Calculated properties

r2SCAN meta-GGA run on TmNiSn [Pnma], (101) surface, no spin finished: γ_surf = 1.21 J m-2
r2SCAN meta-GGA run on ScIr2Al [Fm-3m, cubic], (100) face finished: γ_surf = 2.50 J m-2
DFT (PBEsol) run on Hf2N [P42/mnm], (211) surface finished: γ_surf = 2.50 J m-2
r2SCAN meta-GGA run on D011 nickel trialuminide, (010) face, top layer Al, then NiAl finished: γ_surf = 1.62 J m-2